r2SCAN shifted to the HSE06 gap predicts that KBa2NpO5 (Immm) has a refractive index in the long-wavelength limit of 1.87, an optical permittivity ε_opt of 3.50, a real refractive index (589 nm) of 1.91, an optical birefringence (λ → ∞) of 0.080, an optical birefringence at 589 nm of 0.084 and a νd of 33.
r2SCAN shifted to the HSE06 gap predicts that Li2MgSnS4 (I-4) has a refractive index in the long-wavelength limit of 2.08, an optical permittivity ε_opt of 4.34, a real refractive index (589 nm) of 2.17, an optical birefringence (λ → ∞) of 0.012, an optical birefringence at 589 nm of 0.017 and a νd of 17.
r2SCAN+rVV10 shifted to the HSE06 gap predicts that CsAgPaTe3 (P21/m, monoclinic) has a refractive index in the long-wavelength limit of 2.53, an optical permittivity ε_opt of 6.42, a real refractive index (589 nm) of 2.77, an optical birefringence (λ → ∞) of 0.223, an optical birefringence at 589 nm of 0.347 and an energy at which direct absorption first reaches 1 per micrometre of 1.69 eV.
r2SCAN shifted to the HSE06 gap gives Y3NCl6 (P-1, triclinic) a refractive index in the long-wavelength limit of 1.92, an optical permittivity ε_opt of 3.68, a real refractive index (589 nm) of 1.96, an optical birefringence (λ → ∞) of 0.033, an optical birefringence at 589 nm of 0.036 and a νd of 32.
r2SCAN+U+rVV10 shifted to the HSE06 gap predicts that Cs2PbCrCl6 (I4/m, tetragonal) has a refractive index in the long-wavelength limit of 1.83, an optical permittivity ε_opt of 3.34, a real refractive index (589 nm) of 1.88, an optical birefringence (λ → ∞) of 0.026, an optical birefringence at 589 nm of 0.034 and an energy at which direct absorption first reaches 1 per micrometre of 2.72 eV.
r2SCAN shifted to the HSE06 gap gives Ba2BeH6 (P-3m1, trigonal) a refractive index in the long-wavelength limit of 2.21, an optical permittivity ε_opt of 4.90, a real refractive index (589 nm) of 2.33, an optical birefringence (λ → ∞) of 0.066, an optical birefringence at 589 nm of 0.075 and a νd of 14.
r2SCAN+rVV10 shifted to the HSE06 gap gives BaUHfS6 (P-31c, trigonal) a refractive index in the long-wavelength limit of 2.49, an optical permittivity ε_opt of 6.22, a real refractive index (589 nm) of 2.77, an optical birefringence (λ → ∞) of 0.182, an optical birefringence at 589 nm of 0.265 and an energy at which direct absorption first reaches 1 per micrometre of 2.47 eV.
r2SCAN+rVV10 shifted to the HSE06 gap predicts that CsRbInBr3 (Cmmm) has a refractive index in the long-wavelength limit of 2.02, an optical permittivity ε_opt of 4.09, a real refractive index (589 nm) of 1.99, an optical birefringence (λ → ∞) of 0.184, an optical birefringence at 589 nm of 0.254 and an energy at which direct absorption first reaches 1 per micrometre of 1.42 eV.
r2SCAN+rVV10 shifted to the HSE06 gap predicts that C6H5O2N (P-1, triclinic) has a refractive index in the long-wavelength limit of 1.78, an optical permittivity ε_opt of 3.18, a real refractive index (589 nm) of 1.83, an optical birefringence (λ → ∞) of 0.445, an optical birefringence at 589 nm of 0.490 and a νd of 23.
r2SCAN+U shifted to the HSE06 gap predicts that ScUO4 (P21/c, monoclinic) has a refractive index in the long-wavelength limit of 2.07, an optical permittivity ε_opt of 4.29, a real refractive index (589 nm) of 2.12, an optical birefringence (λ → ∞) of 0.162, an optical birefringence at 589 nm of 0.172 and a νd of 32.
r2SCAN+U shifted to the HSE06 gap predicts that Fe4Ti2O9 (Cc, monoclinic) has a refractive index in the long-wavelength limit of 2.44, an optical permittivity ε_opt of 5.94, a real refractive index (589 nm) of 2.41, an optical birefringence (λ → ∞) of 0.157, an optical birefringence at 589 nm of 0.339 and an energy at which direct absorption first reaches 1 per micrometre of 1.64 eV.
r2SCAN+rVV10 shifted to the HSE06 gap predicts that K2OsBr2Cl4 (C2/m, monoclinic) has a refractive index in the long-wavelength limit of 2.02, an optical permittivity ε_opt of 4.09, a real refractive index (589 nm) of 2.11, an optical birefringence (λ → ∞) of 0.100, an optical birefringence at 589 nm of 0.451 and an energy at which direct absorption first reaches 1 per micrometre of 1.52 eV.
r2SCAN shifted to the HSE06 gap gives Ba3SrTa2O9 (P-3m1, trigonal) a refractive index in the long-wavelength limit of 1.99, an optical permittivity ε_opt of 3.96, a real refractive index (589 nm) of 2.03, an optical birefringence (λ → ∞) of 0.027, an optical birefringence at 589 nm of 0.029 and a νd of 36.
r2SCAN+rVV10 shifted to the HSE06 gap predicts that Tl4PbI6 (Pbam, orthorhombic) has a refractive index in the long-wavelength limit of 2.53, an optical permittivity ε_opt of 6.39, a real refractive index (589 nm) of 2.75, an optical birefringence (λ → ∞) of 0.023, an optical birefringence at 589 nm of 0.033 and a νd of 8.4.
r2SCAN+rVV10 shifted to the HSE06 gap gives trithallium lead pentabromide (Tl3PbBr5) (P212121, orthorhombic) a refractive index in the long-wavelength limit of 2.31, an optical permittivity ε_opt of 5.36, a real refractive index (589 nm) of 2.45, an optical birefringence (λ → ∞) of 0.019, an optical birefringence at 589 nm of 0.025 and a νd of 13.
r2SCAN shifted to the HSE06 gap predicts that Ca2HfH8 (Imm2, orthorhombic) has a refractive index in the long-wavelength limit of 2.24, an optical permittivity ε_opt of 5.04, a real refractive index (589 nm) of 2.36, an optical birefringence (λ → ∞) of 0.078, an optical birefringence at 589 nm of 0.101 and a νd of 14.
r2SCAN shifted to the HSE06 gap gives SrZnBe2F8 (C2/m, monoclinic) a refractive index in the long-wavelength limit of 1.40, an optical permittivity ε_opt of 1.95, a real refractive index (589 nm) of 1.40, an optical birefringence (λ → ∞) of 0.016, an optical birefringence at 589 nm of 0.016 and a νd of 120.
r2SCAN+rVV10 shifted to the HSE06 gap predicts that CuC10N2H8I2Cl2 (P-1, triclinic) has a refractive index in the long-wavelength limit of 1.89, an optical permittivity ε_opt of 3.56, a real refractive index (589 nm) of 1.94, an optical birefringence (λ → ∞) of 0.365, an optical birefringence at 589 nm of 0.401 and a νd of 21.
r2SCAN shifted to the HSE06 gap predicts that Dy4B6O15 (C2/c, monoclinic) has a refractive index in the long-wavelength limit of 1.82, an optical permittivity ε_opt of 3.30, a real refractive index (589 nm) of 1.83, an optical birefringence (λ → ∞) of 0.023, an optical birefringence at 589 nm of 0.024 and a νd of 72.
r2SCAN shifted to the HSE06 gap gives La2Ti2O5S2 (I4/mmm, tetragonal) a refractive index in the long-wavelength limit of 2.39, an optical permittivity ε_opt of 5.71, a real refractive index (589 nm) of 2.53, an optical birefringence (λ → ∞) of 0.003, an optical birefringence at 589 nm of 0.000 and an energy at which direct absorption first reaches 1 per micrometre of 2.79 eV.
r2SCAN+rVV10 shifted to the HSE06 gap predicts that Tl2Cr2GeSe6 (C2/m) has a refractive index in the long-wavelength limit of 3.46, an optical permittivity ε_opt of 12.0, a real refractive index (589 nm) of 3.95, an optical birefringence (λ → ∞) of 0.147, an optical birefringence at 589 nm of 0.295 and an energy at which direct absorption first reaches 1 per micrometre of 0.93 eV.
r2SCAN shifted to the HSE06 gap predicts that TlPd3O4 (Fm-3m, cubic) has a refractive index in the long-wavelength limit of 2.95, an optical permittivity ε_opt of 8.71, a real refractive index (589 nm) of 3.32, an energy at which direct absorption first reaches 1 per micrometre of 2.74 eV, a computed energy difference ΔE (absorption onset minus band gap) of 0.09 eV and an energy at which direct absorption first reaches 10 per micrometre of 2.75 eV.
r2SCAN shifted to the HSE06 gap + SOC gives Na3Th2NpN6 (C2/m, monoclinic) a refractive index in the long-wavelength limit of 2.51, an optical permittivity ε_opt of 6.29, a real refractive index (589 nm) of 2.88, an optical birefringence (λ → ∞) of 0.467, an optical birefringence at 589 nm of 0.654 and an energy at which direct absorption first reaches 1 per micrometre of 2.07 eV.
r2SCAN shifted to the HSE06 gap gives RbNbF5 (C2/c) a refractive index in the long-wavelength limit of 1.66, an optical permittivity ε_opt of 2.76, a real refractive index (589 nm) of 2.30, an optical birefringence (λ → ∞) of 0.493, an optical birefringence at 589 nm of 1.884 and an energy at which direct absorption first reaches 1 per micrometre of 2.30 eV.
r2SCAN+rVV10 shifted to the HSE06 gap predicts that CsPbSeF (R-3m, rhombohedral) has a refractive index in the long-wavelength limit of 2.38, an optical permittivity ε_opt of 5.67, a real refractive index (589 nm) of 2.71, an optical birefringence (λ → ∞) of 0.372, an optical birefringence at 589 nm of 0.671 and an energy at which direct absorption first reaches 1 per micrometre of 2.57 eV.
r2SCAN+U shifted to the HSE06 gap gives NaHg2UCl6 (Fm-3m) a refractive index in the long-wavelength limit of 1.97, an optical permittivity ε_opt of 3.89, a real refractive index (589 nm) of 1.90, an energy at which direct absorption first reaches 1 per micrometre of 1.38 eV, a computed energy difference ΔE (absorption onset minus band gap) of 0.09 eV and an energy at which direct absorption first reaches 10 per micrometre of 3.36 eV.
r2SCAN shifted to the HSE06 gap gives strontium yttrium ruthenate (Sr2YRuO6) (Fm-3m, cubic) a refractive index in the long-wavelength limit of 2.21, an optical permittivity ε_opt of 4.86, a real refractive index (589 nm) of 2.35, an energy at which direct absorption first reaches 1 per micrometre of 2.98 eV, a computed energy difference ΔE (absorption onset minus band gap) of 0.86 eV and an energy at which direct absorption first reaches 10 per micrometre of 3.08 eV.
r2SCAN+U shifted to the HSE06 gap gives RbMn(CO3)2 (P-1, triclinic) a refractive index in the long-wavelength limit of 1.75, an optical permittivity ε_opt of 3.06, a real refractive index (589 nm) of 1.81, an optical birefringence (λ → ∞) of 0.355, an optical birefringence at 589 nm of 0.431 and a νd of 14.
r2SCAN+rVV10 shifted to the HSE06 gap predicts that Rb2Tm2PuS6 (C2/m, monoclinic) has a refractive index in the long-wavelength limit of 2.14, an optical permittivity ε_opt of 4.59, a real refractive index (589 nm) of 2.28, an optical birefringence (λ → ∞) of 0.207, an optical birefringence at 589 nm of 0.322 and an energy at which direct absorption first reaches 1 per micrometre of 2.24 eV.
r2SCAN+rVV10 shifted to the HSE06 gap predicts that C8H13I2NO (P21) has a refractive index in the long-wavelength limit of 1.77, an optical permittivity ε_opt of 3.15, a real refractive index (589 nm) of 1.82, an optical birefringence (λ → ∞) of 0.278, an optical birefringence at 589 nm of 0.337 and a νd of 19.
r2SCAN+rVV10 shifted to the HSE06 gap gives C6H9ClN2O6S (P21, monoclinic) a refractive index in the long-wavelength limit of 1.72, an optical permittivity ε_opt of 2.96, a real refractive index (589 nm) of 1.75, an optical birefringence (λ → ∞) of 0.133, an optical birefringence at 589 nm of 0.152 and a νd of 32.
r2SCAN+U shifted to the HSE06 gap gives MnPO4·H2O (C2/c, monoclinic) a refractive index in the long-wavelength limit of 1.75, an optical permittivity ε_opt of 3.07, a real refractive index (589 nm) of 1.79, an optical birefringence (λ → ∞) of 0.166, an optical birefringence at 589 nm of 0.184 and a νd of 27.